First-principles data

r²SCAN predicts that Ni₁₂AlP₃ (nickel aluminum phosphide) (No. 123) has a volume of the unit cell of 167.5 Å³ and a number of atoms in the cell of 16.
r2SCAN+SOC predicts that TiPd4 (I4/m) has a volume of the unit cell (10 atoms) of 149.1 Å³ and a volume per atom of 14.91 Å³.
r²SCAN gives Sc₈Si₂N₂Se₃S (No. 12) a volume of the unit cell of 571.4 Å³ and a number of formula units Z of 2.
PET-MAD-S 1.6 (machine-learned potential) gives CaTiF₆ (calcium titanium fluoride) (No. 12) a volume of the unit cell of 278.3 Å³ and a number of atoms in the cell of 16.
GGA-PBEsol predicts that VW₃CN₃ (No. 25) has a volume of the unit cell (8 atoms) of 77.72 Å³ and a volume per atom of 9.715 Å³.
PBEsol+D3(BJ) predicts that In₃GaN₄ (indium gallium nitride) (No. 156) has a volume of the unit cell of 113.9 Å³ and a number of formula units Z of 1.
DFT-LDA gives Sn₄HfGe₃ (tin hafnium germanide) (No. 156) a volume of the unit cell of 235.4 Å³ and a number of formula units Z of 1.
r²SCAN predicts that the Zr-Ag-Au-Zn compound Zr₄Ag₃AuZn₈ (No. 44) has a volume of the unit cell (Z = 2) of 543.3 Å³ and a volume per atom of 16.98 Å³.
HSE12s predicts that TaVRu2 (P4/mmm) has a volume of the unit cell of 57.81 Å³, a number of atoms in the cell of 4 and a volume per atom of 14.45 Å³.
GGA-PBEsol gives MgZnGe2O6 (Cm) a volume of the unit cell of 219.8 Å³ and a number of atoms in the cell of 20.
HSE gives Na2Pt3S4 (R-3m) a volume of the unit cell (hexagonal axes, 27 atoms) of 637.2 Å³ and a volume per atom of 23.60 Å³.
vdW-DF3-opt1 gives SrPdCuZn (R3m) a volume of the unit cell (hexagonal axes) of 247.7 Å³, a number of atoms in the cell of 12 and a volume per atom of 20.64 Å³.